DFT results

HSE06+D3 gives NaAlTe2 (I-42d, #122) a volume of the conventional unit cell of 491.7 Å³, a number of formula units Z of 4 and a volume per atom of 30.73 Å³.
GFN1-xTB (tight binding) gives Mo2SSe3 (P-6m2, #187) (remark: doubtful: it relaxed to a cell whose proportions differ from the given one's by over 8%) a unit cell volume (12 atoms) of 235.6 Å³.
DFT (LDA) gives PbMg2Se2Te (P3m1, #156) a volume of the unit cell (6 atoms) of 143.2 Å³.
r2SCAN+rVV10 predicts that SrCa2P2 (P-3m1, #164) has a unit cell volume (5 atoms) of 141.5 Å³.
DFT (r2SCAN) predicts that TaNb3P4 (Cm, #8) has a conventional cell volume (16 atoms) of 254.6 Å³.
DFT-PBEsol gives LiGaTe2 (I4/mcm, #140) a volume of the unit cell of 407.4 Å³ and a number of formula units Z of 4.
rVV10 gives C16H8Br8GaS4Se8 (C2/c) a unit cell volume (180 atoms) of 3358 Å³.
r2SCAN+U predicts that Rb2CuMnF6 (I4/mmm, #139) has a volume of the conventional unit cell (Z = 2) of 292.0 Å³.